Calculated properties

Formula  Symmetry  Case  Theory  Remark  Mean electron effective mass [electron masses]  expt.
CaAlPO  Pmc2₁, #26  -  r2SCAN meta-GGA  -  0.33  -
Cm₂MoN₄  Fddd, #70  -  r2SCAN meta-GGA  -  0.42  -
Bi₃W₂SbO₁₂  P1, #1  -  r2SCAN meta-GGA  -  1.60  -
cesium copper fluoride CsCuF₆  R3̄, #148  -  DFT (PBEsol)  doubtful  3.07  -
Cd₅HgS₃Se₃  P3m1, #156  -  r2SCAN+D3(BJ)  -  0.10  -
apatite-type Pb₅(AsO₄)₃Cl  -  -  r2SCAN meta-GGA  -  0.82  -
NaCl (sodium chloride)  R3m, #160  on the lattice of AgCl  HLE17  -  0.54  -
cesium rubidium calcium arsenide CsRbCa₂As₂  P4mm, #99  -  r2SCAN+D3(BJ)  -  0.25  -
Mn3PS8  R-3m  -  r2SCAN+rVV10  -  0.92  -
C₁₂H₁₇N₃O₇  P1̄, #2  -  r2SCAN+rVV10  -  5.00  -
C₁₈H₃₀N₁₂NiO₈S₆  P1̄, #2  -  r2SCAN+rVV10  -  47.00  -
beryllium silver hafnium sulfide BeAg₂HfS₄  I4̄2m, #121  -  DFT-LDA  doubtful  3.10  -
RbKTeO₃  P3̄, #147  -  r2SCAN meta-GGA  -  1.30  -
C₁₁H₁₆Cl₂HgN₄  P1̄, #2  -  r2SCAN+rVV10  -  4.10  -
thallium silver tin fluoride TlAgSnF₆  P312, #149  -  r2SCAN meta-GGA  -  0.69  -
DyCoO₃ (dysprosium cobaltite)  Pnma, #62  -  r2SCAN+U  -  1.40  -
rubidium magnesium neptunium selenide Rb₃Mg₂NpSe₆  C2/m, #12  -  r2SCAN+rVV10  -  3.90  -
YLuH4S4Cl2  Pm  -  DFT-LDA  -  0.74  -
strontium beryllium uranium sulfide Sr₂BeUS₅  Cmc2₁, #36  -  r2SCAN meta-GGA  -  12.00  -
R-niobium pentoxide  -  +1.5% biaxial strain in the (100) plane, other dimensions held  DFT (PBEsol)  -  0.67  unstrained Nb2O5 (phase not stated): electron mass = 3 m_e (density-of-states)
KPbPS₄  Pnma, #62  -  r2SCAN+rVV10  -  0.81  -
C₁₄H₁₄F₆N₂O₆S₂  P1̄, #2  -  r2SCAN+rVV10  -  37.00  -
melilite-type Ho₂Be₂SiO₇  -  -  r2SCAN meta-GGA  -  0.61  -
cesium cerium scandium sulfide CsCeScS₅  Cmcm, #63  -  r2SCAN+rVV10  -  21.00  -
barium yttrium indium selenide Ba₂YInSe₅  Cmc2₁, #36  -  r2SCAN+rVV10  -  0.27  -
sodium lithium zinc sulfide NaLiZnS₂  P3m1, #156  +0.75% biaxial strain in the (0001) plane  DFT (PBEsol)  -  0.20  -
C₁₁H₁₃NO₃  P2₁, #4  -  r2SCAN+rVV10  -  15.00  -
yttrium gold tin sulfide YAuSnS₃  Cmcm, #63  -  DFT (PBEsol)  -  0.34  -
LiI2Br  P1  -  r2SCAN+rVV10  -  2.50  -
rubidium platinum telluride RbPt₂Te₃  R3̄m, #166  -  r2SCAN+rVV10  -  0.29  -
aluminum ruthenium oxide AlRuO₄  P2₁/c, #14  -  r2SCAN meta-GGA  -  3.20  -
strontium indium aluminum telluride SrInAlTe₄  P4/nbm, #125  -  r2SCAN+rVV10  -  0.24  -